With r²SCAN, we obtain for Na2ZnSi in Cmcm a heat of formation of -0.10 eV per atom.
Calculations on CaZn2O3 in Pnma, no. 62 with r²SCAN yield a heat of formation of -2.04 eV per atom.
Calculations on Ca2ScPt7P3 in I-4m2, no. 119 with SevenNet-l3i5 (machine-learned potential) yield a heat of formation of -1.06 eV per atom.
Calculations on MgTlI3 in P21/m, no. 11 with r2SCAN+rVV10 yield a heat of formation of -1.23 eV per atom.